Simulation summary

With r²SCAN, we obtain for LaPdO3 (Pnma) a C_abs/V of a small sphere in water (400–700 nm) of 25 μm²/μm³ and a C_abs/V of a small sphere in water (700–1350 nm) of 11 μm²/μm³. Calculations on LuPdGa (Pnma) with r²SCAN yield a C_abs/V of a small sphere in water (400–700 nm) of 24 μm²/μm³ and a C_abs/V of a small sphere in water (700–1350 nm) of 5.7 μm²/μm³. Calculations on Hf2RhCu3 (P4mm) with r²SCAN yield a C_abs/V of a small sphere in water (400–700 nm) of 9.7 μm²/μm³ and a C_abs/V of a small sphere in water (700–1350 nm) of 6.2 μm²/μm³. With r²SCAN, we obtain for Ir3Bi2S2 (C2/m) a C_abs/V of a small sphere in water (400–700 nm) of 11 μm²/μm³ and a C_abs/V of a small sphere in water (700–1350 nm) of 5.4 μm²/μm³.